Computed values

delafossite palladium cobaltate in No. 166 / r²SCAN+rVV10 / isotropic shear modulus 97.0 GPa / polycrystalline Young's modulus E 256 GPa / ν (polycrystalline) 0.320 / single-crystal elastic constant C11 360 GPa / single-crystal elastic constant C12 137 GPa / single-crystal elastic constant C13 146 GPa
AgAlSeTe in No. 9 / r2SCAN / formation energy from the elements -0.58 eV/atom
Bi$_3$FO$_4$ in No. 13, negative charge carriers (e⁻) / r²SCAN + SOC / thermopower at 600 K for a doping level of 1e+18 cm⁻³ -548 uV/K / thermopower at 600 K for a doping level of 1e+19 cm⁻³ -353 uV/K / thermopower at 600 K for a doping level of 1e+20 cm⁻³ -182 uV/K / thermopower at 600 K for a doping level of 1e+21 cm⁻³ -89 uV/K
As$_2$HfMn in No. 164 / r²SCAN + SOC / anisotropy constant K -1.21 MJ/m³ / magnetocrystalline anisotropy (MCA) -0.57 meV per magnetic atom / spin magnetisation 0.63 T
F$_6$MoRa in No. 166, (11-20) plane strained biaxially by +2% / PBEsol / total magnetic moment per atom 0.25 Bohr magnetons per atom
C4H12ORe in C2/c / r²SCAN+rVV10 / hull distance 215 meV per atom / cohesive energy of the solid 4.02 eV/atom / density 2.82 g cm⁻³ / formation energy per atom including spin-orbit coupling -0.146 eV/atom
2D heterostructure GeI$_2$/HfNBr / r²SCAN+rVV10 / E$_{bind}$ 11.7 meV Å⁻² / interlayer separation 3.63 angstrom / interface dipole potential step 0.0245 eV
Pt$_{0.267}$Mg$_{0.733}$S in No. 225, chemically disordered alloy / r2SCAN (remark: The cell didn't keep the structure that is given, since its atoms lie 0.33 Å (rms) from their sites, so its values are those of a distorted form) / ΔH$_{mix}$ 56.1 meV per atom / interaction parameter Ω 0.574 eV per shared site / density 4.69 g cm⁻³ / deviation from Vegard's law, (V − V$_{Vegard}$)/V$_{Vegard}$ 5.6 %
cubic potassium antimonide in No. 225 / r²SCAN+rVV10 (remark: without LO-TO splitting) / ω$_{max}$(Γ) 121 cm⁻¹
Co$_4$Ir$_3$Ni$_2$ in No. 12 / r2SCAN / total magnetic moment per atom 1.16 Bohr magnetons per atom
CrLi8 in I4/mmm / HSEsol / total magnetic moment per atom 0.57 Bohr magnetons per atom
CGaNbSc in No. 187 / r2SCAN / interband ε$_2$ at 0.5 eV 24 / interband ε$_2$ at 0.75 eV 16 / interband ε$_2$ at 1 eV 19 / interband ε$_2$ at 1.25 eV 29 / interband ε$_2$ at 1.5 eV 28 / interband ε$_2$ at 2 eV 19
Au$_6$CsFrSe$_4$ in No. 12, (010) plane strained biaxially by +0.8% / r2SCAN (remark: doubtful: it relaxed to a cell whose proportions differ from the given one's by over 8%) / electron effective mass m* 0.35 m₀
Sc5PAs4 in Immm / PET-MAD-S 1.6 (machine-learned potential) / atomic volume 20.3 Å³ per atom
AcLiPt$_2$Sn$_2$ in No. 164 / r2SCAN / DOS(E$_F$) 0.52 per eV per atom
Zn4SeS3 in P-43m, Li on Zn's site / r²SCAN with HSE06 band edges (remark: further charges may be stable) / charge-state transition level (0/-1) referenced to the VBM 0.36 eV / charge-state transition level (0/-1) under the CBM 2.67 eV
blue gold (AuIn$_2$) / HSE06 (remark: without LO-TO splitting) / ω$_{max}$(Γ) 117 cm⁻¹
C$_3$Fe$_{17}$Gd$_2$ in No. 166 / r2SCAN / atomic volume 12.6 Å³ per atom
Rb3SbF6 in R3 / PET-MAD-S 1.6 (machine-learned potential) / arithmetic mean of the Voigt and Reuss shear moduli 6.24 GPa / VRH-averaged elastic modulus E 17.30 GPa / single-crystal elastic constant C11 47.87 GPa / single-crystal elastic constant C12 29.67 GPa / single-crystal elastic constant C13 14.09 GPa / single-crystal elastic constant C33 31.36 GPa
Ce$_2$Cl$_3$O in No. 12 / r²SCAN+U / Ce 5d orbital occupancy per atom 1.4 / mean energy of the filled cerium 5d states measured from the valence band edge -4.57 eV / Ce 4f orbital occupancy per atom 1.2 / mean energy of the filled cerium 4f states measured from the valence band edge -1.20 eV / O 2p orbital occupancy per atom 4.7 / mean energy of the filled oxygen 2p states measured from the valence band edge -5.09 eV
C$_2$K$_2$O$_6$Tl in No. 12 / r2SCAN / average QTAIM charge of K 0.88 e / average QTAIM charge of Tl 1.19 e / average QTAIM charge of C 2.31 e / average QTAIM charge of O -1.26 e
Cd$_7$S$_6$Se in No. 160 / HSE06 / calculated E$_g$ 1.68 eV
CeLi$_2$O$_6$Te in No. 148 / r²SCAN shifted to the HSE06 gap / n$_o$(589 nm) 2.00 / real part of the refractive index for E ∥ c at 589 nm 2.13
PtAg in P-6m2 / r2SCAN / Re(ε) at 633 nm -6.9 / dielectric loss factor ε″ at 633 nm wavelength 14